[r2SCAN] Ca2LaAgF8 in I4/mmm: rate of change of the band gap with pressure = 7.9 meV/GPa, computed bandgap volume deformation potential αV = -0.65 eV, computed direct band gap deformation potential ∂Eg,dir/∂ln V = -1.01 eV, bulk modulus B = 82.1 GPa
[r2SCAN] beta-K2SO4-type dirubidium molybdate: rate of change of the band gap with pressure = 11.9 meV/GPa, computed bandgap volume deformation potential αV = -0.26 eV, computed direct band gap deformation potential ∂Eg,dir/∂ln V = -0.26 eV, bulk modulus B = 21.7 GPa
[r2SCAN] Rb3Al2H9 in P63/mmc: rate of change of the band gap with pressure = 100 meV/GPa, computed bandgap volume deformation potential αV = -1.73 eV, computed direct band gap deformation potential ∂Eg,dir/∂ln V = -2.13 eV, bulk modulus B = 17.2 GPa
[r2SCAN] BiAl2SbO8 in Cmmm: rate of change of the band gap with pressure = 41.1 meV/GPa, computed bandgap volume deformation potential αV = -8.54 eV, computed direct band gap deformation potential ∂Eg,dir/∂ln V = -8.54 eV, bulk modulus B = 208 GPa
[r2SCAN] LaRhS3 in Pnma: rate of change of the band gap with pressure = -5.4 meV/GPa, computed bandgap volume deformation potential αV = 0.53 eV, computed direct band gap deformation potential ∂Eg,dir/∂ln V = 0.51 eV, bulk modulus B = 98.4 GPa
[r2SCAN+rVV10] GaTeSe2 in P1: rate of change of the band gap with pressure = -76.8 meV/GPa, computed bandgap volume deformation potential αV = 1.56 eV, computed direct band gap deformation potential ∂Eg,dir/∂ln V = 1.48 eV, bulk modulus B = 20.3 GPa
[r2SCAN] nitrate of potash-IV: rate of change of the band gap with pressure = -16.9 meV/GPa, computed bandgap volume deformation potential αV = 0.37 eV, computed direct band gap deformation potential ∂Eg,dir/∂ln V = 0.36 eV, bulk modulus B = 22.1 GPa
[r2SCAN+rVV10] Mg(H2SO4)2(HSO4)2 in P2_1/c: rate of change of the band gap with pressure = 108 meV/GPa, computed bandgap volume deformation potential αV = -2.19 eV, computed direct band gap deformation potential ∂Eg,dir/∂ln V = -2.19 eV, bulk modulus B = 20.3 GPa